PBEsol predicts that ordered InSb0.75As0.25 (Pm-3m) has a conventional cell volume of 210.6 Å³ and a number of atoms in the cell of 8.

r2SCAN+U predicts that Li10Fe6VP8O32 (P1) has a cell volume of 589.4 Å³ and a number of atoms in the cell of 57.

r2SCAN gives intermetallic Ti2CuAl3 (R-3m) a cell volume V (hexagonal axes, Z = 3) of 272.2 Å³.

r2SCAN predicts that HgZn2Rb3Cs3Te3 (Imm2) has a volume of the conventional unit cell (24 atoms) of 1027 Å³ and a volume per atom of 42.81 Å³.

r2SCAN+rVV10 gives Bi3AsTe6 (R3m) a conventional cell volume (hexagonal axes) of 996.9 Å³, a number of atoms in the cell of 30 and a volume per atom of 33.23 Å³.

PET-OMat-S (machine-learned potential) predicts that intermetallic ZrTa5Ir2 (P-4m2) has a unit-cell volume (8 atoms) of 141.2 Å³.

r2SCAN+D3(BJ)-ATM gives cubic SrF2 (Fm-3m) a volume of the conventional unit cell (12 atoms) of 192.7 Å³ and a volume per atom of 16.06 Å³.

PBEsol predicts that La2AsTe (R-3m) has a conventional cell volume (hexagonal axes, Z = 3) of 366.4 Å³.

PBEsol predicts that intermetallic Nb3Mo5 (Imm2) has a volume of the unit cell (Z = 2) of 256.9 Å³.

vdW-DF2 predicts that SbAs (antimony arsenide) (R3m) has a cell volume (hexagonal axes) of 197.6 Å³, a number of atoms in the cell of 6 and a volume per atom of 32.93 Å³.

PBEsol gives Yb2ScInO (P4/mmm) a cell volume (5 atoms) of 97.99 Å³.

rigid-ion Morse (force field) predicts that TiSi3O8 (P3m1) has a conventional cell volume of 221.8 Å³, a number of formula units Z of 1 and a volume per atom of 18.48 Å³.